PBE0 run on rock-salt EuSe (space group Fm-3m) finished: conventional cell volume (8 atoms) = 239.8 Å³
HSE run on CoRu3Sn8 (space group P422) finished: conventional cell volume = 227.1 Å³, number of atoms in the cell = 12
r²SCAN run on La1 Si5 (space group C2/m, #12) finished: conventional cell volume = 503.5 Å³, number of formula units Z = 4
r²SCAN run on K1 O3 Ta1 (space group Cmmm, #65) finished: conventional cell volume = 268.4 Å³, number of formula units Z = 4